Computed values

DFT (r2SCAN) run on Te3Y4Zn in Cmmm finished: median phonon energy weighted by contribution to the resistivity at 77 K = 12 meV